Q: What does DFT (r2SCAN) give for CoNi in C2, monoclinic?
A: The cell volume V is 127.1 Å³ and the number of formula units Z is 6.

Task: estimate the GFN1-xTB (tight binding) result for nickel disilicide (NiSi2) in Cmce, orthorhombic.
Answer: cell volume V 354.3 Å³ and number of atoms in the cell 24